First-principles data

[DFT-PBEsol] PdFe5B2 (space group Immm): cell volume (Z = 2) = 163.7 Å³
[DFT-PBEsol] Cs2ThAu2Te4 (space group C2/m) (remark: doubtful): cell volume = 663.9 Å³, number of formula units Z = 2
[DFT (r2SCAN)] BeGaAl₂GeN₅ (space group Cmc2₁, no. 36): cell volume = 404.8 Å³, number of atoms in the cell = 40
[r²SCAN+D4] CrC6O6 (space group Pnma): cell volume = 759.7 Å³, number of formula units Z = 4
[SevenNet-0 (machine-learned potential)] simple cubic Ge: cell volume (1 atom) = 19.53 Å³
[MACE-MPA-0 (machine-learned potential)] Sr₂SnO₄ (space group P2₁/c, no. 14): cell volume (Z = 4) = 476.5 Å³
[PET-OMAD-S (machine-learned potential)] BaPd₂Si (space group P6₃/mmc, no. 194): cell volume = 177.0 Å³, number of atoms in the cell = 8
[DFT (LDA)] Heusler Co₂MnGa (space group Fm3̄m, no. 225): cell volume = 174.6 Å³, number of atoms in the cell = 16